First-principles data

Crystal	lab value	Method	Electron effective mass m* [mₑ]
w-InN	electron mass 0.07 m_e (wurtzite)	HSE06 + spin-orbit coupling	0.07